First-principles data

Calculations on monoclinic MnCsP4O12 in #4 with r2SCAN+U yield a cell volume of 519.5 Å³ and a number of atoms in the cell of 36.
With r2SCAN, we obtain for orthorhombic PtTm in #62 a unit cell volume (Z = 4) of 167.4 Å³ and a volume per atom of 20.93 Å³.
With r2SCAN, we obtain for tetragonal ScSbSe in #129 a conventional cell volume of 146.2 Å³ and a number of formula units Z of 2.
Calculations on tetragonal NbSrNO2 in #99 with PBEsol yield a unit cell volume of 67.82 Å³ and a number of atoms in the cell of 5.